DFT results

compound & space group & theory & result \\
\hline
monoclinic YTa$_{3}$O$_{9}$ & No. 11 & HSE06 hybrid DFT & volume of the unit cell (26 atoms) 302.4 Å³ \\
tetragonal BaCuSi$_{2}$O$_{6}$ & No. 139 & r2SCAN meta-GGA & volume of the unit cell 555.6 Å³; number of atoms in the cell 40 \\
hexagonal Pt$_{5}$Al & No. 189 & r2SCAN+D3(BJ) & volume of the unit cell (6 atoms) 88.93 Å³ \\
ZrNb2Fe4Ni & R3m & r2SCAN meta-GGA & volume of the unit cell (hexagonal axes) 1020 Å³; number of formula units Z 9; volume per atom 14.17 Å³ \\
triclinic Cd$_{2}$SiGeP$_{3}$Bi & No. 1 & HSE06 hybrid DFT & volume of the unit cell 195.1 Å³; number of formula units Z 1; volume per atom 24.38 Å³ \\
cubic UIrSb & No. 216 & HSE06 hybrid DFT & volume of the unit cell 281.2 Å³; number of formula units Z 4 \\
monoclinic Fr$_{2}$U$_{3}$S$_{8}$ & No. 12 & r2SCAN+rVV10 & volume of the unit cell (Z = 2) 903.0 Å³; volume per atom 34.73 Å³ \\
cubic ScZrGe$_{4}$ & No. 216 & MACE-MPA-0 (machine-learned potential) & volume of the unit cell (24 atoms) 456.0 Å³; volume per atom 19.00 Å³ \\